First-principles data

According to r²SCAN+rVV10, K2Na(BF4)3 in C2 has a unit-cell volume of 536.4 Å³ and a number of atoms in the cell of 36.
According to MACE-MPA-0 (machine-learned potential), As3B4N in P-43m, no. 215 has a volume of the unit cell of 96.52 Å³ and a number of formula units Z of 1.
At the HSE06 level, Ca2Pb3SnSr2Te8 in C2/m, no. 12 shows a unit-cell volume (32 atoms) of 1114 Å³.
According to r²SCAN, V12Ga3P in Pmmm has a volume of the conventional unit cell (Z = 1) of 212.8 Å³ and a volume per atom of 13.30 Å³.
At the r²SCAN level, C9Hf5Ta2W2 in P-3m1, no. 164 shows a unit-cell volume (Z = 1) of 208.1 Å³.
According to r²SCAN+U, Co5LaO15Sr4 in C2, no. 5 has a unit-cell volume (Z = 2) of 572.0 Å³ and a volume per atom of 11.44 Å³.
According to r²SCAN, H13P3Si7 in P1, no. 1 has a unit cell volume (23 atoms) of 450.6 Å³.
At the rev-vdW-DF2 level, ILiO2 in P4_2/ncm, no. 138 shows a unit cell volume of 223.8 Å³ and a number of formula units Z of 4.
According to GGA-PBEsol, MnNi in R-3m, no. 166 (remark: doubtful) has a volume of the unit cell (hexagonal axes, Z = 3) of 61.76 Å³.
At the MACE-MPA-0 (machine-learned potential) level, LaSc4Ni5 in P4/mmm shows a conventional cell volume (Z = 1) of 170.7 Å³.
According to r²SCAN, 2H delafossite CuGaO2 has a conventional cell volume (8 atoms) of 87.76 Å³ and a volume per atom of 10.97 Å³.
According to LDA, AgGaTe2 in R-3m has a cell volume (hexagonal axes) of 276.6 Å³ and a number of atoms in the cell of 12.
According to r²SCAN+rVV10, MnNiSi2 in P21 has a unit cell volume (8 atoms) of 89.52 Å³.
According to HSE06, lithium orthoniobate (Li3NbO4) in Pmn2_1, no. 31 has a volume of the unit cell of 179.6 Å³ and a number of formula units Z of 2.
At the r²SCAN level, Ag5B2F12 in P-1, no. 2 shows a unit cell volume of 249.1 Å³, a number of formula units Z of 1 and a volume per atom of 13.11 Å³.
According to r²SCAN+rVV10, BrISc in P-1, no. 2 has a unit cell volume of 182.0 Å³, a number of atoms in the cell of 6 and a volume per atom of 30.33 Å³.